compound  symmetry  system  theory  remark  result
Rh2MnTeO8  P2/m, monoclinic  -  OFR2  -  net moment 0.25 μB/atom
Te0.74Sb0.26 glass  -  -  r²SCAN+rVV10  a learned potential made the glass; this method failed its lab check; its conductivities tend to be low  Allen-Feldman thermal conductivity at 300 K 0.165 W/(m K); thermal diffusivity at 300 K 0.144 mm²/s
W3Sr5O14  Aea2, orthorhombic  (111) face  r2SCAN  may be polar  surface energy 0.96 J/m2
MgY2S4  Pnma, orthorhombic  -  r2SCAN  -  hole mass (along a) 0.44 m_e; hole mass (along b) 1.1 m_e; hole mass (along c) 1.6 m_e